{"formula": "BeHgMgS3", "sg": "Imm2, no. 44", "xc": "PBEsol", "energy of formation [eV per atom]": -0.81}
{"formula": "antimony selenobromide", "sg": "P2_1/m, no. 11", "xc": "r2SCAN+D3(BJ)-ATM", "energy of formation [eV per atom]": -0.55}
{"formula": "sanguite (potassium copper trichloride)", "xc": "r2SCAN+U+rVV10", "energy of formation [eV per atom]": -1.35, "experimental value": "formation enthalpy -667 kJ/mol, or -1.38 eV/atom (single crystal, 298.15 K)"}
{"formula": "SrSiVBiO8", "sg": "P3, no. 143", "xc": "WC", "energy of formation [eV per atom]": -2.02}
{"formula": "Na2LiMoO3F3", "sg": "R3, no. 146", "xc": "r²SCAN", "energy of formation [eV per atom]": -2.69}
{"formula": "Mg3Sc2Os", "sg": "P4/mmm, no. 123", "xc": "r2SCAN-L", "energy of formation [eV per atom]": -0.27}
{"formula": "CoAu2F8", "sg": "C2/m, no. 12", "xc": "r2SCAN+U+rVV10", "energy of formation [eV per atom]": -1.38}
{"formula": "Mn2C", "sg": "Pbcn, no. 60", "xc": "r²SCAN", "energy of formation [eV per atom]": -0.05}
{"formula": "NiPtAgCuAl4", "sg": "Pmm2, no. 25", "xc": "r²SCAN", "energy of formation [eV per atom]": -0.36}
{"formula": "LaPtGa3", "sg": "I4mm, no. 107", "xc": "r²SCAN", "energy of formation [eV per atom]": -0.93}
{"formula": "C13H14ClN3O3", "sg": "P-1, no. 2", "xc": "r2SCAN+rVV10", "energy of formation [eV per atom]": -0.26}
{"formula": "LuFe2O4", "sg": "R-3m, no. 166", "xc": "PBE0", "energy of formation [eV per atom]": -2.37}